Fe4PdPt4 (I4/mmm); PBEsol; unit cell volume: 244.7 Å³; number of atoms in the cell: 18
La2SiGe (P2_1/m); HSE03; unit cell volume (8 atoms): 210.6 Å³; volume per atom: 26.33 Å³
CdZn7O8 (P3m1); PBEsol; volume of the unit cell: 196.2 Å³; number of formula units Z: 1
Cd4SeSTe2 (I-4); Stillinger-Weber (force field); cell volume (16 atoms): 478.2 Å³; volume per atom: 29.89 Å³
RbLiS (P4/nmm); HSE06; unit cell volume: 141.7 Å³; number of atoms in the cell: 6
Cs2KYBr6 (P4_2/m); r2SCAN+rVV10; conventional cell volume (Z = 2): 715.0 Å³
Bi5As3Se12 (Pm); HSE06; unit cell volume: 599.4 Å³; number of formula units Z: 1
KNa2Au3P2 (R-3m); PET-OMAD-S+D3(BJ) (machine-learned potential); volume of the conventional unit cell (hexagonal axes): 507.9 Å³; number of formula units Z: 3